Computed values

* Ba3Tc2O9 (space group R-3m): HSE largest sphere-integrated Tc moment magnitude 0.47 μ_B
* Sr2CrO4 (space group Pnma): HSE largest sphere-integrated Cr moment magnitude 1.49 μ_B
* NaLi3Ni4F12 (space group Im-3): HSE largest sphere-integrated Ni moment magnitude 1.75 μ_B
* Rb8O5 (space group C2/m): HSE largest sphere-integrated O moment magnitude 0.82 μ_B
* Mn3IBr7 (space group Cm): HSE largest sphere-integrated Mn moment magnitude 4.33 μ_B, largest sphere-integrated Br moment magnitude 0.11 μ_B
* Sr2CrNbO6 (space group C2/m): HSE largest sphere-integrated Cr moment magnitude 2.41 μ_B
* double perovskite LiBa2OsO6: HSE largest sphere-integrated Os moment magnitude 0.43 μ_B
* Sr3AgO4 (space group P4/mmm): HSE largest sphere-integrated O moment magnitude 0.46 μ_B, largest sphere-integrated Ag moment magnitude 0.32 μ_B
* CoGa2IrO8 (space group Cmmm): HSE largest sphere-integrated Co moment magnitude 0.82 μ_B, largest sphere-integrated Ir moment magnitude 0.33 μ_B, largest sphere-integrated O moment magnitude 0.11 μ_B
* NiSeO3·2H2O (space group P21/c): HSE largest sphere-integrated Ni moment magnitude 1.73 μ_B
* FeBPO4(OH)2 (space group P3_221): HSE largest sphere-integrated Fe moment magnitude 3.51 μ_B
* CuMnCl6 (space group C2/m): HSE largest sphere-integrated Mn moment magnitude 3.17 μ_B, largest sphere-integrated Cu moment magnitude 0.65 μ_B, largest sphere-integrated Cl moment magnitude 0.13 μ_B